Calculated properties

Cr4ZnAgSe8 (No. 216) (absolute temperature 600 K) was studied in r2SCAN, where its upper cut-off frequency enclosing 50% of the integrated spectral thermal conductivity κ(ω) equals 33 1/cm and its upper cut-off frequency enclosing 90% of the integrated spectral thermal conductivity κ(ω) equals 101 1/cm.
Within r2SCAN, B2 RhAl (Pm-3m) (at 600 K) is found to have an upper cut-off frequency enclosing 50% of the integrated spectral thermal conductivity κ(ω) of 109 1/cm and an upper cut-off frequency enclosing 90% of the integrated spectral thermal conductivity κ(ω) of 196 1/cm.
Within r2SCAN, ZrBiO4 (No. 2) (absolute temperature 300 K) is found to have an upper cut-off frequency enclosing 50% of the integrated spectral thermal conductivity κ(ω) of 46 1/cm and an upper cut-off frequency enclosing 90% of the integrated spectral thermal conductivity κ(ω) of 230 1/cm.